Computed values

## BaPdPtIn2 (space group P4/nmm, no. 129)
DFT-r2SCAN results
volumetric mass density: 9.03 g/cm³

## Bi4Se3O4 (space group Amm2, no. 38)
SevenNet-0 (machine-learned potential) results
remark: without LO-TO splitting
highest Γ-point phonon frequency: 374 cm-1

## hexagonal LiPd(10-11)/hexagonal AlN(11-20) interface
r2SCAN+rVV10 with HSE06 band edges results
remark: this method failed a lab check: a barrier's change between two metals on one substrate
electron injection barrier: 2.83 eV
hole injection barrier: 2.81 eV

## MgCu3Al9 (space group C2/m)
DFT-r2SCAN results
imaginary part of the interband dielectric function at 3 eV: 11
imaginary part of the interband dielectric function at 5 eV: 3.9

## Cs2CuFeBr6 (space group I4/mmm, no. 139)
r2SCAN+U+rVV10 shifted to the HSE06 gap results
zero-frequency electronic refractive index: 2.64
electronic contribution to the dielectric constant: 6.95
optical birefringence (λ → ∞): 0.580
birefringence Δn at 589 nm: 1.256
direct-transition absorption onset at α = 1 × 10⁴ cm⁻¹: 1.61 eV

## Ga5Al3P5As3 (space group Pm, no. 6)
DFT-r2SCAN results
cell length a: 7.938 Å
cell length b: 3.913 Å
c-axis length: 11.13 Å

## C8H7N3OS (space group P21/c)
r2SCAN+rVV10 results
effective mass of electrons: 2.00 mₑ

## Pd16S7 (space group I-43m, no. 217)
DFT-r2SCAN results
⟨V_Bader⟩(Pd): 15.8 Å^3
⟨V_Bader⟩(S): 15.8 Å^3